Calculated properties

crystal  space group  system  functional  migration barrier in all three directions [eV]
Sn₅Cu₆  C2/c, monoclinic  copper diffusing interstitially, path: the easiest that leads in all three directions  r²SCAN on a learned potential's paths  1.45
NbAl₃Ca₃Si₂O₁₄  P321, trigonal  calcium diffusing interstitially, ion charge: 2, path: the easiest that leads in all three directions  r²SCAN on a learned potential's paths  0.94
orthorhombic ZrCaO₃  Pnma, orthorhombic  calcium diffusion via vacancies, ion charge: 2, path: the easiest that leads in all three directions  r²SCAN on a learned potential's paths  2.84
CoTaP  Pnma, orthorhombic  cobalt diffusing interstitially, path: the easiest that leads in all three directions  r²SCAN on a learned potential's paths  1.65